Calculated properties

With r2SCAN+rVV10 with HSE06 band edges, we obtain for R-3m KLuS2(0001) on I-42d CuInS2(101) a band offset VBM(KLuS2) − VBM(CuInS2) of 1.13 eV and a band offset CBM(KLuS2) − CBM(CuInS2) of 3.23 eV.